With r2SCAN, we obtain for ScMn2Ga5 [#139] a net magnetic moment of 0.00 μB per formula unit.
Calculations on LaPdIn2 [Cmcm] with PBE yield a net magnetic moment of 0.00 μB per formula unit.